Simulation summary

r²SCAN+rVV10 gives ZnSnAs2 (101) with an AgInS2 (101) overlayer, lattice match 2 an interfacial separation energy per unit area of 0.74 J/m2 and a shortest cross-interface distance d_min of 2.34 Å.